According to LDA, YPtAl intermetallic (No. 189) has a volume of the unit cell of 169.5 Å³, a number of atoms in the cell of 9 and a volume per atom of 18.83 Å³. At the PET-OMat-S (machine-learned potential) level, Zn$_2$SSe (No. 36) shows a volume of the unit cell of 350.3 Å³ and a number of formula units Z of 4. According to HSE12s, Ta$_8$AlGaGe$_2$ (tantalum aluminum gallium germanide) (No. 89) has a volume of the unit cell of 201.0 Å³ and a number of formula units Z of 1. According to SevenNet-l3i5 (machine-learned potential), Cr$_3$Fe$_3$Sn$_2$ intermetallic (No. 38) has a volume of the unit cell of 219.6 Å³ and a number of formula units Z of 2. At the PBEsol level, Pd2RuNiGe2 (P-6m2) shows a volume of the unit cell (Z = 1) of 81.98 Å³ and a volume per atom of 13.66 Å³. At the r²SCAN level, CaCdAsH (No. 186) shows a volume of the unit cell (Z = 2) of 161.8 Å³. According to r²SCAN, ScNi$_3$Ga$_2$ intermetallic (No. 194) has a volume of the unit cell of 160.8 Å³ and a number of formula units Z of 2. At the optB86b-vdW level, AgBiSCl$_2$ (No. 63) shows a volume of the unit cell (20 atoms) of 478.0 Å³. At the r²SCAN level, HfMo5CN5 (P3m1) shows a volume of the unit cell of 124.1 Å³ and a number of atoms in the cell of 12. According to HSE06, Ca$_2$PtAuP$_2$ (calcium platinum gold phosphide) (No. 187) has a volume of the unit cell of 122.8 Å³, a number of formula units Z of 1 and a volume per atom of 20.47 Å³. According to r²SCAN, Li3GaN2 (Ia-3) has a volume of the unit cell (96 atoms) of 873.6 Å³. At the r²SCAN level, MgGeSe$_2$ (No. 123) shows a volume of the unit cell (Z = 1) of 85.29 Å³ and a volume per atom of 21.32 Å³. At the PBEsol level, ScInN$_2$ (scandium indium nitride) (No. 123) shows a volume of the unit cell (4 atoms) of 47.76 Å³ and a volume per atom of 11.94 Å³. At the r²SCAN+rVV10 level, C$_{14}$H$_{14}$ClNO$_5$ (No. 4) shows a volume of the unit cell (70 atoms) of 669.2 Å³. At the HSE06 level, LiBaSr$_3$Bi$_3$O$_{12}$ (No. 166) shows a volume of the unit cell (hexagonal axes) of 878.8 Å³ and a number of formula units Z of 3. According to HSE06, InPS$_4$ (No. 82) has a volume of the unit cell (12 atoms) of 305.0 Å³ and a volume per atom of 25.42 Å³.